Computed values

| compound | symmetry | theory | intraband plasma frequency [eV] | rms band velocity at the Fermi level [×10⁵ m/s] | ρλ [×10⁻¹⁶ Ω m²] | minimum plasma frequency [eV] | highest plasma frequency ω_p in any direction [eV] | ρλ product along the best axis [×10⁻¹⁶ Ω m²] |
|---|---|---|---|---|---|---|---|---|
| Zr3Al4C6 | R-3m, no. 166 | r²SCAN | 2.56 | 4.48 | 38.2 | 0.85 | 3.08 | 26.8 |
| Sr5MgAg2 | I4/mcm, no. 140 | r²SCAN | 2.66 | 4.00 | 29.4 | 2.29 | 2.83 | 26.3 |